Computed values

crystal, symmetry, method, remark, mixing enthalpy with respect to Pm-3m ScAl3 and Pm-3m LiAl3 [meV atom⁻¹]
Al6ScLi, "Fm-3m, #225", MS2, doubtful: it includes the strain energy of another functional's geometry, 2.435